DFT results

DFT-r2SCAN predicts that CaRh2GaSi [No. 129] has a Ga quadrupolar coupling constant CQ (absolute value) of 8.31 MHz, a frequency of the uppermost Ga NQR line of 4.16 MHz, a Vzz(Si) of -2.43 ×10²¹ V/m² and a Si-site field-gradient asymmetry parameter of 0.00.